Calculations on SrCa2N2 in P-3m1 with DFT (PBEsol) yield a cell volume V (Z = 1) of 90.78 Å³.
With DFT (PBE), we obtain for zinc telluride (ZnTe) in C2/c, #15 a cell volume V of 640.6 Å³ and a number of atoms in the cell of 24.